Calculations on ScAlCO (P63mc) with diffusion Monte Carlo on cohesion (with LDA's fixed nodes, against r²SCAN) yield a DMC correction to the cohesive energy of -0.03 eV per atom.
With diffusion Monte Carlo on cohesion (with LDA's fixed nodes, against r²SCAN), we obtain for tetragonal LiAsN2 (I-42d, No. 122) a DMC correction to the cohesive energy of 0.14 eV per atom.
Calculations on Mg3PN (R-3c) with diffusion Monte Carlo on cohesion (with LDA's fixed nodes, against r²SCAN) yield a DMC correction to the cohesive energy of -0.11 eV per atom.